DFT results

Formula	Symmetry	Case	Theory	Remark	Result
Cs3Y(PO4)2	P2_1	substitutional nitrogen impurity at the oxygen site, 2a (0.48, 0.8, 0.21)	r²SCAN with HSE06 band edges	-	(1+/0) thermodynamic transition level above the valence band edge 1.42 eV; donor ionization energy (1+/0) 4.84 eV; acceptor ionization energy (0/1−) 2.91 eV; (0/1−) thermodynamic transition level below the conduction band edge 3.34 eV
BiCdS2Br	C2/m	Fe on Cd's site, site 2a at 0 0 0	r²SCAN with HSE06 band edges	-	(4+/1+) thermodynamic transition level above the valence band edge 0.46 eV; (4+/1+) thermodynamic transition level below the conduction band edge 2.12 eV; (1+/0) thermodynamic transition level above the valence band edge 1.16 eV; donor ionization energy (1+/0) 1.42 eV; acceptor ionization energy (0/1−) 2.47 eV; (0/1−) thermodynamic transition level below the conduction band edge 0.11 eV
Sr2ZnP2	Cmc2_1	substitutional aluminum impurity at the zinc site	r²SCAN+rVV10 with HSE06 band edges	-	(1+/0) thermodynamic transition level above the valence band edge 1.52 eV; donor ionization energy (1+/0) 0.02 eV
Ta6O13(TeO3)2	P6_3/m	substitutional antimony impurity at the tellurium site	r²SCAN+rVV10 with HSE06 band edges	-	(3+/1+) thermodynamic transition level above the valence band edge 1.57 eV; (3+/1+) thermodynamic transition level below the conduction band edge 2.76 eV; (1+/1−) thermodynamic transition level above the valence band edge 2.10 eV; (1+/1−) thermodynamic transition level below the conduction band edge 2.23 eV
Sr2TiO(PO4)2	Cc	titanium-on-strontium antisite defect, 4a (0, 0.38, 0.5)	hybrid DFT (HSE06)	further charges may be stable	(2+/1+) thermodynamic transition level above the valence band edge 2.16 eV; (2+/1+) thermodynamic transition level below the conduction band edge 2.38 eV; (1+/0) thermodynamic transition level above the valence band edge 3.97 eV; donor ionization energy (1+/0) 0.56 eV
ordered Mg0.75Zn0.25O	Pmmm	native oxygen interstitial	hybrid DFT (HSE06)	-	(0/2−) thermodynamic transition level above the valence band edge 3.96 eV; (0/2−) thermodynamic transition level below the conduction band edge 0.91 eV
K2LiGaF6	Fm-3m	potassium-on-lithium antisite defect	r²SCAN with HSE06 band edges	further charges may be stable	(1+/0) thermodynamic transition level above the valence band edge 2.15 eV; donor ionization energy (1+/0) 6.88 eV
stannite-type Cu2ZnSiTe4	-	zinc-on-silicon antisite defect	r²SCAN+rVV10 with HSE06 band edges	further charges may be stable	acceptor ionization energy (0/1−) 0.14 eV; (0/1−) thermodynamic transition level below the conduction band edge 0.90 eV; (1−/2−) thermodynamic transition level above the valence band edge 0.33 eV; (1−/2−) thermodynamic transition level below the conduction band edge 0.70 eV
alpha-quartz GeO2	P3121	Hf on Ge's site next to P on Ge's site	PBE0	the host may rearrange around Hf_Ge–P_Ge(-1)	(1+/1−) thermodynamic transition level above the valence band edge 5.51 eV
Al2BiSb	I-42d	interstitial hydrogen atom	hybrid DFT (HSE06)	-	(1+/1−) thermodynamic transition level above the valence band edge 0.44 eV; (1+/1−) thermodynamic transition level below the conduction band edge 0.83 eV
wurtzite ZnO	-	interstitial hydrogen atom complexed with an interstitial hydrogen atom	PBE0	-	(2+/0) thermodynamic transition level above the valence band edge 2.73 eV
ordered ZnSiAs1.5P0.5	C2	substitutional lithium impurity at the zinc site	r²SCAN with HSE06 band edges	-	acceptor ionization energy (0/1−) 0.03 eV; (0/1−) thermodynamic transition level below the conduction band edge 1.76 eV
BaLaAuTeSe2	Cmcm	Se vacancy	DD-RSH-CAM	further charges may be stable	(2+/0) thermodynamic transition level above the valence band edge 0.62 eV; (2+/0) thermodynamic transition level below the conduction band edge 1.30 eV
CuAu-I ordered In0.5Ga0.5As	P-4m2	substitutional cerium impurity at the indium site	r²SCAN+rVV10 with HSE06 band edges	-	(1+/0) thermodynamic transition level above the valence band edge 0.06 eV; donor ionization energy (1+/0) 0.64 eV
YMgAlSe4	Imma	substitutional beryllium impurity at the aluminum site	r²SCAN+rVV10 with HSE06 band edges	-	acceptor ionization energy (0/1−) 0.35 eV; (0/1−) thermodynamic transition level below the conduction band edge 1.05 eV
C4H2Cl2N4O2	C2/c	nitrogen vacancy, on the 8f position with (x, y, z) = (0.15, 0.16, 0.02)	DD-RSH-CAM	further charges may be stable	(1+/0) thermodynamic transition level above the valence band edge 3.47 eV; donor ionization energy (1+/0) 1.77 eV; acceptor ionization energy (0/1−) 3.83 eV; (0/1−) thermodynamic transition level below the conduction band edge 1.41 eV
InGaZnO4	P2/m	substitutional tin impurity at the indium site complexed with an oxygen vacancy, alloy in an ordered configuration	hybrid DFT (HSE06)	-	(3+/1+) thermodynamic transition level above the valence band edge 2.14 eV; (3+/1+) thermodynamic transition level below the conduction band edge 0.85 eV
Y2Si2O7	P21/m	P on Si's site, site 2e at 0.71 0.25 0.13	r²SCAN with HSE06 band edges	-	(1+/1−) thermodynamic transition level above the valence band edge 4.76 eV; (1+/1−) thermodynamic transition level below the conduction band edge 2.31 eV
Li2ZnSnSe4	Pc	zinc-on-tin antisite defect	hybrid DFT (HSE06)	-	(0/2−) thermodynamic transition level above the valence band edge 1.29 eV; (0/2−) thermodynamic transition level below the conduction band edge 1.28 eV
CdSe	P6_3mc	selenium vacancy, Wyckoff position 2b at (1/3, 2/3, 0.44)	r²SCAN+rVV10 with HSE06 band edges	further charges may be stable	(2+/0) thermodynamic transition level above the valence band edge 0.85 eV; (2+/0) thermodynamic transition level below the conduction band edge 0.71 eV
InNbO4	C2/m	substitutional nickel impurity at the niobium site	r²SCAN with HSE06 band edges	further charges may be stable	(2−/3−) thermodynamic transition level above the valence band edge 3.40 eV; (2−/3−) thermodynamic transition level below the conduction band edge 1.66 eV
4H-SiC	-	substitutional magnesium impurity at the silicon site complexed with a silicon-on-carbon antisite defect	hybrid DFT (HSE06)	-	(3+/0) thermodynamic transition level above the valence band edge 1.07 eV; (3+/0) thermodynamic transition level below the conduction band edge 2.07 eV; acceptor ionization energy (0/1−) 1.48 eV; (0/1−) thermodynamic transition level below the conduction band edge 1.66 eV; (1−/2−) thermodynamic transition level above the valence band edge 2.38 eV; (1−/2−) thermodynamic transition level below the conduction band edge 0.76 eV
monoclinic HfO2	P21/c	C on O's site next to C on O's site	hybrid DFT (HSE06)	C_O–C_O(+6) may not be converged; C_O–C_O(+4) has rearranged away from the named sites; a level of C_O–C_O may be missing	(6+/4+) thermodynamic transition level above the valence band edge 1.84 eV; (6+/4+) thermodynamic transition level below the conduction band edge 3.85 eV
sapphire (Al2O3)	-	substitutional fluorine impurity at the oxygen site complexed with an aluminum vacancy	hybrid DFT (HSE06)	-	acceptor ionization energy (0/1−) 1.55 eV; (0/1−) thermodynamic transition level below the conduction band edge 6.55 eV; (1−/2−) thermodynamic transition level above the valence band edge 1.76 eV; (1−/2−) thermodynamic transition level below the conduction band edge 6.34 eV
BiCuO2	P2_1/m	substitutional nickel impurity at the copper site	hybrid DFT (HSE06)	-	(1+/0) thermodynamic transition level above the valence band edge 0.78 eV; donor ionization energy (1+/0) 1.05 eV
Sr2In2O5	C2/m	substitutional fluorine impurity at the oxygen site, 2a (0, 0, 0)	r²SCAN with HSE06 band edges	-	(1+/0) thermodynamic transition level above the valence band edge 3.01 eV; donor ionization energy (1+/0) 0.02 eV
Ba2TiS4	P2_1/m	native titanium interstitial	hybrid DFT (HSE06)	-	(1+/0) thermodynamic transition level above the valence band edge 2.78 eV; donor ionization energy (1+/0) 0.52 eV
amorphous Si–N–O (40 at.% Si, 40 at.% N and 20 at.% O)	-	native oxygen interstitial, averaged over sites	hybrid DFT (HSE06)	this method failed its lab check in oxides; a learned potential made the glass	acceptor ionization energy (0/1−) 1.96 eV; (0/1−) thermodynamic transition level below the conduction band edge 2.72 eV; (1−/2−) thermodynamic transition level above the valence band edge 1.61 eV; (1−/2−) thermodynamic transition level below the conduction band edge 3.07 eV; (0/2−) thermodynamic transition level above the valence band edge 1.79 eV; (0/2−) thermodynamic transition level below the conduction band edge 2.90 eV
Ba2VN3	Cmce	interstitial hydrogen atom	hybrid DFT (HSE06)	further charges may be stable	(1+/1−) thermodynamic transition level above the valence band edge 1.95 eV; (1+/1−) thermodynamic transition level below the conduction band edge 0.46 eV
sulvanite Cu3VS4	P-43m	substitutional molybdenum impurity at the vanadium site	hybrid DFT (HSE06)	further charges may be stable	(1+/0) thermodynamic transition level above the valence band edge 1.07 eV; donor ionization energy (1+/0) 0.97 eV
RuAsSe	P2_1	ruthenium vacancy, 2a (0.22, 0.5, 0.96)	hybrid DFT (HSE06)	-	acceptor ionization energy (0/1−) 0.73 eV; (0/1−) thermodynamic transition level below the conduction band edge 0.96 eV; (1−/2−) thermodynamic transition level above the valence band edge 0.86 eV; (1−/2−) thermodynamic transition level below the conduction band edge 0.83 eV
PbUO2(SeO3)2	Pmc21	interstitial H	hybrid DFT (HSE06)	-	(1+/0) thermodynamic transition level above the valence band edge 1.76 eV; donor ionization energy (1+/0) 1.79 eV